First-principles data

rev-vdW-DF2 gives InB7N8 [Amm2] a unit-cell volume (Z = 2) of 311.9 Å³.
vdW-DF2 gives aluminum telluride [I41md, #109] a volume of the unit cell of 777.0 Å³, a number of formula units Z of 4 and a volume per atom of 38.85 Å³.
B3LYP gives Cl2FRb [P4/mmm, #123] a unit cell volume of 115.8 Å³ and a number of formula units Z of 1.
DFT (PBE) predicts that FeGeTc2 [Fm-3m, #225] has a cell volume V of 217.6 Å³ and a number of formula units Z of 4.
PET-OMat-S (machine-learned potential) predicts that Ba2MoO6Zn [Fm-3m, #225] has a conventional cell volume (40 atoms) of 553.4 Å³ and a volume per atom of 13.84 Å³.
MACE-MPA-0+D3(BJ) (machine-learned potential) predicts that mercury(I) tellurite [Pma2, #28] has a unit cell volume of 249.8 Å³ and a number of formula units Z of 2.
DFT (PBE) predicts that Al2MnNi2Y [P6/mmm, #191] has a unit-cell volume of 281.9 Å³ and a number of formula units Z of 3.
WC gives AsCdGaS [R3m, #160] a cell volume (hexagonal axes) of 287.5 Å³ and a number of formula units Z of 3.
r²SCAN+SOC predicts that Cu2LaY [P4/mmm, #123] has a volume of the unit cell (Z = 1) of 89.64 Å³.
r²SCAN+U gives MnNaNi2O6 [C2, #5] a volume of the conventional unit cell (Z = 2) of 233.4 Å³ and a volume per atom of 11.67 Å³.
r2SCAN meta-GGA gives BaGeO6S [P21/m, #11] a conventional cell volume of 247.5 Å³ and a number of atoms in the cell of 18.
DFT (PBEsol) gives MgTe8Zn7 [Pm, #6] a unit cell volume of 458.4 Å³ and a number of atoms in the cell of 16.
r²SCAN+U predicts that cubic perovskite thallium manganese fluoride has a volume of the conventional unit cell of 76.30 Å³ and a number of atoms in the cell of 5.
r2SCAN meta-GGA gives Co2Zn [C2/m, #12] a volume of the unit cell (12 atoms) of 137.6 Å³.
r2SCAN meta-GGA predicts that Bi2MgNi2Ti [P-4m2, #115] has a volume of the conventional unit cell of 114.0 Å³ and a number of atoms in the cell of 6.
r²SCAN+D3(BJ) predicts that S8TiZr3 [R-3m, #166] has a unit-cell volume (hexagonal axes) of 806.6 Å³ and a number of atoms in the cell of 36.
PET-OMAD-S (machine-learned potential) gives C4NbTa2Ti [I-4m2, #119] a volume of the unit cell (16 atoms) of 171.4 Å³.
MACE-MPA-0 (machine-learned potential) gives AlAs2In2P [Cm, #8] a cell volume of 315.8 Å³ and a number of atoms in the cell of 12.
r²SCAN+rVV10 gives P16PtSb16Sn16Zn15 [P1, #1] a cell volume (Z = 1) of 1683 Å³.
r²SCAN+U gives Li2Mn5O16P4 [P-1, #2] a volume of the conventional unit cell (27 atoms) of 328.6 Å³ and a volume per atom of 12.17 Å³.
r2SCAN meta-GGA gives Al2CuPd6 [Fmmm, #69] a volume of the unit cell (Z = 4) of 508.0 Å³.
r2SCAN meta-GGA gives GeSi5 [P3m1, #156] a volume of the unit cell (6 atoms) of 123.7 Å³ and a volume per atom of 20.62 Å³.
r2SCAN meta-GGA predicts that D019 InNi3 has a unit cell volume (8 atoms) of 101.7 Å³.
r2SCAN meta-GGA gives KCrF2Cl2 [P4/mmm] (remark: not the ground state) a unit-cell volume (6 atoms) of 118.9 Å³ and a volume per atom of 19.81 Å³.
MACE-MPA-0 (machine-learned potential) gives CLi2Mg2O [R3m, #160] a unit cell volume (hexagonal axes, 18 atoms) of 206.1 Å³.
DFT (PBE) predicts that Hf2N4RuZr [Pmmm, #47] has a unit cell volume (Z = 1) of 91.17 Å³ and a volume per atom of 11.40 Å³.
BEEF-vdW gives Ge2NbSi2Ti [F222, #22] a conventional cell volume of 367.7 Å³, a number of atoms in the cell of 24 and a volume per atom of 15.32 Å³.
r²SCAN+rVV10 predicts that O4SnZr [P2/c, #13] has a volume of the unit cell of 145.3 Å³ and a number of formula units Z of 2.
DFT-LDA gives tin diselenide [I-42d, #122] (remark: doubtful: it relaxed to a cell whose proportions differ from the given one's by over 8%) a unit-cell volume (Z = 4) of 337.5 Å³ and a volume per atom of 28.12 Å³.
r²SCAN+rVV10 gives CrO11Sn4 [P-1, #2] a cell volume of 410.6 Å³ and a number of formula units Z of 2.
r2SCAN meta-GGA gives AlScSe3 [R3c, #161] a unit cell volume (hexagonal axes) of 675.0 Å³ and a number of atoms in the cell of 30.
rev-vdW-DF2 predicts that CdI2-type iron(II) iodide (remark: not the ground state) has a unit cell volume of 91.19 Å³ and a number of atoms in the cell of 3.